{"formula": "Mo2RhPt", "sg": "Cmmm", "case": "+4.5% shear strain between [100] and [010]", "xc": "DFT (LDA)", "density of states within about 0.2 eV of the Fermi energy [states/eV per atom]": 0.737, "mean magnitude of the group velocity on the Fermi surface [10⁵ m/s]": 4.651, "energy difference ΔE with respect to the unstrained lattice [meV/atom]": 19.48, "shear stress [GPa]": 9.633}
{"formula": "Cr4Ru", "sg": "I4/m", "case": "+2% biaxial strain in the (001) plane, other dimensions held", "xc": "hybrid DFT (HSE06)", "density of states within about 0.2 eV of the Fermi energy [states/eV per atom]": 0.763, "energy difference ΔE with respect to the unstrained lattice [meV/atom]": 19.88, "avg. in-plane stress (+ = tension) [GPa]": 12.74}
{"formula": "trigonal ZrSiNbN₃", "sg": "P3m1", "xc": "DFT-PBEsol", "density of states within about 0.2 eV of the Fermi energy [states/eV per atom]": 0.281, "polycrystalline shear modulus in the Voigt-Reuss-Hill approximation [GPa]": 160.9, "E_VRH [GPa]": 404.8, "second-order elastic constant C11 [GPa]": 464.0, "second-order elastic constant C12 [GPa]": 197.9, "second-order elastic constant C13 [GPa]": 163.4}
{"formula": "tetragonal RhPdZnAl", "sg": "P4mm", "case": "on the lattice of RhPdZnGa", "xc": "DFT-PBEsol", "density of states within about 0.2 eV of the Fermi energy [states/eV per atom]": 0.300, "mean magnitude of the group velocity on the Fermi surface [10⁵ m/s]": 6.010, "direction-averaged Drude plasma frequency [eV]": 5.303, "in-plane Drude plasma frequency [eV]": 5.685, "ħω_p,c [eV]": 4.444, "orientation-averaged ρλ product [10⁻¹⁶ Ω m²]": 13.84}